Calculated properties

| Crystal | Space group | Theory | Remark | Enthalpy of mixing ΔH_mix from the I4/mmm end members ZrVGe and ZrCrGe [meV atom⁻¹] |
|---|---|---|---|---|
| Zr4VCr3Ge4 | C2/m, no. 12 | SevenNet-0 (machine-learned potential) | doubtful: the cell and its end members may not have kept one structure | -7.176 |